Computed values

formula, symmetry, method, unit cell volume [Å³], number of formula units Z
trigonal InGa₃Sb₃As, No. 156, GGA-PBEsol, 228.5, 1
orthorhombic La-Pt-Zn compound La₂PtZn, No. 38, r²SCAN, 210.8, 2